Stillinger-Weber (force field) predicts that Hg4SSe2Te (Pm) has a cell volume of 228.7 Å³ and a number of formula units Z of 1. PET-MAD-S 1.6 (machine-learned potential) gives cubic SrTiO3 (Pm-3m) a cell volume (Z = 1) of 59.58 Å³ and a volume per atom of 11.92 Å³. LAK gives VMoGe4 (Cmmm) a cell volume (12 atoms) of 182.7 Å³. HSE06+D3 predicts that SnPt2O6 (C2/m) has a cell volume (Z = 2) of 221.2 Å³. PBE gives Sr4Bi2O (I4/mmm) a cell volume of 450.2 Å³ and a number of formula units Z of 2. PET-MAD-S 1.6 (machine-learned potential) predicts that CsIF2 (P63/mmc) has a cell volume of 265.3 Å³, a number of formula units Z of 2 and a volume per atom of 33.16 Å³. r2SCAN predicts that Ca4Rh7Sn6 (Im-3m) has a cell volume of 672.2 Å³, a number of formula units Z of 2 and a volume per atom of 19.77 Å³. r2SCAN gives Pd9Zn2Bi (P4/mmm) a cell volume (Z = 1) of 185.2 Å³. r2SCAN predicts that LiNi2F6 (P42/mnm) has a cell volume of 182.7 Å³, a number of formula units Z of 2 and a volume per atom of 10.15 Å³. LDA predicts that Ba2ZrSnO6 (Fm-3m) has a cell volume (40 atoms) of 554.4 Å³. PBEsol predicts that V2MoS6 (P42/mnm) has a cell volume of 309.2 Å³, a number of atoms in the cell of 18 and a volume per atom of 17.18 Å³. CHGNet 0.3.0 (machine-learned potential) predicts that antiperovskite MgCCo3 has a cell volume of 53.83 Å³, a number of formula units Z of 1 and a volume per atom of 10.77 Å³.